With r2SCAN meta-GGA, we obtain for rubidium nickel protactinium telluride (RbNiPaTe4) (P2_1/m) a mean spins with what they induce (Ni) of 0.26 μB.

With r2SCAN meta-GGA, we obtain for Ti8ON3 (C2/m) a bulk modulus of 191 GPa.